{"compound": "Sr₂Ni₂Cu", "space_group": "P3̄m1", "method": "DFT (r2SCAN)", "E_f [eV per atom]": -0.05}
{"compound": "Hg₂Mg₄S₂Te₃Se", "space_group": "Cm", "method": "DFT-PBEsol", "E_f [eV per atom]": -0.75}